Simulation summary

RbTaF<sub>6</sub> (Fm-3m) by r²SCAN → unit cell volume (Z = 4) 840.8 Å³
Cs3PrSb2O6 (P-3m1, trigonal) by r²SCAN → unit cell volume (Z = 1) 280.4 Å³
InGa<sub>2</sub>P<sub>3</sub> (Cc) by PET-OMAD-S (machine-learned potential) → unit cell volume 521.9 Å³, number of formula units Z 4
trigonal Te (P3121) by PBE+D3 → unit cell volume (3 atoms) 100.1 Å³
Cs2Sn2Cl3I3 (P-4m2) by PBEsol → unit cell volume 403.1 Å³, number of atoms in the cell 10, volume per atom 40.31 Å³
PbGeP<sub>2</sub> (I-42d) by PET-OMAD-S (machine-learned potential) → unit cell volume 375.8 Å³, number of formula units Z 4, volume per atom 23.49 Å³
CsPF<sub>4</sub> (C2) by r²SCAN → unit cell volume (Z = 2) 247.5 Å³
Co<sub>2</sub>PtCu<sub>2</sub> (Immm) by EAM (force field) → unit cell volume 117.9 Å³, number of atoms in the cell 10
Cu by PBE0 → unit cell volume 47.84 Å³, number of atoms in the cell 4, volume per atom 11.96 Å³
AuPd5Sn6 (P-3m1) by r²SCAN → unit cell volume 247.1 Å³, number of formula units Z 1
NbIrCoCu (F-43m) by MS-PBEl → unit cell volume 215.0 Å³, number of atoms in the cell 16
Sc2GeO5 (C2/c) by HSE06 → unit cell volume (Z = 8) 798.7 Å³
LiNO3 (R-3c) by PBE → unit cell volume (hexagonal axes, 30 atoms) 303.3 Å³
Y<sub>2</sub>Ni<sub>2</sub>BiSb (R3m) by PET-OMat-S (machine-learned potential) → unit cell volume (hexagonal axes, 18 atoms) 396.9 Å³
Cd<sub>2</sub>AsCl (P3m1) by PBEsol+D3(BJ) (remark: doubtful: it relaxed to a cell whose proportions differ from the given one's by over 8%) → unit cell volume (4 atoms) 108.0 Å³
simple cubic Sb by PBE+D4 → unit cell volume (1 atom) 29.41 Å³, volume per atom 29.41 Å³
BaCuScSe3 (C2/m) by vdW-DF3-opt2 → unit cell volume (Z = 4) 585.6 Å³
Mo<sub>2</sub>O<sub>3</sub>(PO<sub>4</sub>)<sub>2</sub> (Cm) by r2SCAN+U → unit cell volume (Z = 4) 808.8 Å³
low quartz (SiO<sub>2</sub>) by MACE-MPA-0 (machine-learned potential) → unit cell volume 120.4 Å³, number of atoms in the cell 9
KNO<sub>2</sub> (Imm2) by HSE06 → unit cell volume 152.0 Å³, number of atoms in the cell 8
GdSn<sub>2</sub>TaV<sub>8</sub>O<sub>28</sub> (P2<sub>1</sub>/c) by r²SCAN → unit cell volume 1383 Å³, number of atoms in the cell 80, volume per atom 17.29 Å³
Cu<sub>2</sub>Zn<sub>3</sub>Ga (C2/m) by r²SCAN → unit cell volume (24 atoms) 326.9 Å³
Co<sub>3</sub>AgCu<sub>3</sub> (Cm) by PBEsol → unit cell volume (Z = 2) 165.9 Å³
Sm<sub>3</sub>Au<sub>3</sub>Bi<sub>4</sub> (I-43d) by r²SCAN → unit cell volume (40 atoms) 1061 Å³